DFT results

Task: estimate the r²SCAN result for BiO₃Sc (R3c, No. 161) (remark: signs depend on the cell's orientation).
Answer: second harmonic generation (SHG) coefficient d33 -7.31 pm/V, second harmonic generation (SHG) coefficient d31 -6.23 pm/V and second harmonic generation (SHG) coefficient d22 0.14 pm/V

Task: estimate the r²SCAN result for FrO₃Pa (Pm3̄m, No. 221).
Answer: Pa 6d PDOS per atom integrated over occupied states 1.7, occupied Pa 6d band center relative to the valence band maximum -3.04 eV, Pa 5f PDOS per atom integrated over occupied states 1.5, occupied Pa 5f band center relative to the valence band maximum -1.66 eV, O 2p PDOS per atom integrated over occupied states 4.7 and occupied O 2p band center relative to the valence band maximum -1.73 eV

Q: What does MACE-MPA-0 (machine-learned potential) give for Ag₂HgS₂Se₂Sn (P1, No. 1) (P1 ordered phase, 67% dissimilar pairs)?
A: The energy relative to the ordered C2 structure is 23.91 meV/atom.

Q: What does r2SCAN+U give for F₈Mn₃Tl₂ (C2/m, No. 12)?
A: The magnetic moment per atom is 1.15 μB per atom.

Q: What does HSE06 + SOC give for n-type conduction in LuNbO₄ (C2/m, No. 12)?
A: The thermopower at 300 K for a doping level of 1e+18 cm⁻³ is -529 μV K⁻¹, the thermopower at 300 K for a doping level of 1e+19 cm⁻³ is -332 μV K⁻¹, the thermopower at 300 K for a doping level of 1e+20 cm⁻³ is -153 μV K⁻¹ and the thermopower at 300 K for a doping level of 1e+21 cm⁻³ is -43 μV K⁻¹.

Task: estimate the r²SCAN result for Co₇Fe (Immm, No. 71).
Answer: plasma frequency 7.53 eV, root-mean-square Fermi velocity 5.42 ×10⁵ m/s, product of electrical resistivity ρ and carrier mean free path λ 6.06 ×10⁻¹⁶ Ω m², minimum plasma frequency 7.05 eV, max. plasma freq. 7.79 eV and product of resistivity and electron mean free path along the most favourable axis 5.26 ×10⁻¹⁶ Ω m²

Q: What does r2SCAN+rVV10 give for a cubic TiN(100)/orthorhombic FeSe₂(101) stack?
A: The smallest cross-interface atomic separation is 2.67 Å and the interface dipole Δ is -1.79 eV.

Q: What does r²SCAN give for Cu₃LaSr (Cmcm, No. 63)?
A: The imaginary dielectric function ε2 (interband only) at 0.5 eV is 69, the imaginary dielectric function ε2 (interband only) at 0.75 eV is 46, the imaginary dielectric function ε2 (interband only) at 1 eV is 41, the imaginary dielectric function ε2 (interband only) at 1.25 eV is 28, the imaginary dielectric function ε2 (interband only) at 1.5 eV is 18 and the imaginary dielectric function ε2 (interband only) at 2 eV is 8.1.

Q: What does PBEsol+SOC give for AuFePd₂ (P4/mmm, No. 123) (magnetic ordering: UUD)?
A: The mean density of states in a window of roughly ±0.4 eV centred on EF is 0.849 states/eV per atom, the largest on-site spin moment is 3.030 Bohr magnetons, the largest absolute orbital contribution to an atom's magnetic moment is 0.065 Bohr magnetons and the energy relative to the FM-initialized state is 92.65 meV per Fe atom.

Task: estimate the r²SCAN result for GaPd₈Sb₂ (C2/m, No. 12).
Answer: Vzz at the Ga nucleus -4.54 ×10²¹ V/m², ηQ(Ga) 0.97, Ga quadrupolar coupling constant CQ (absolute value) 18.8 MHz, highest NQR transition frequency for Ga 10.8 MHz, Vzz at the Sb nucleus 5.35 ×10²¹ V/m² and ηQ(Sb) 0.30

Task: estimate the r²SCAN result for Sb₂Sc₆Se₃Te (C2/m, No. 12).
Answer: volume-normalised absorption cross-section of a small spherical particle in water over 400–700 nm 17 μm²/μm³ and volume-normalised absorption cross-section of a small spherical particle in water over 700–1350 nm 13 μm²/μm³

Q: What does r²SCAN give for AgHgO₄V (C2, No. 5)?
A: The splitting of the top two valence bands is 0.17 eV.

Q: What does r²SCAN give for As₂Bi₃Sc₆Te (C2/m, No. 12)?
A: The average imaginary part of the interband relative permittivity (800–2500 nm) is 11.

Q: What does r²SCAN give for HfMgZr₂ (R3m, No. 160)?
A: The real part ε1 of the complex permittivity for 633 nm light is -7.1 and the imaginary relative permittivity (2nk) at 633 nm is 21.

Q: What does PET-OMAD-S+D3(BJ) (machine-learned potential) give for C₁₈H₁₀Cl₂O₂S₂ (P1̄, No. 2) ([100] axis strained uniaxially by +0.75%)?
A: The energy relative to the unstrained structure is 0.016 meV/atom and the uniaxial stress (tension positive) is 0.069 GPa.

Q: What does r²SCAN give for Ba8Y3Pt4O18 (Pm-3m)?
A: The single-crystal elastic constant C11 is 218 GPa, the single-crystal elastic constant C12 is 50.5 GPa and the single-crystal elastic constant C44 is 30.3 GPa.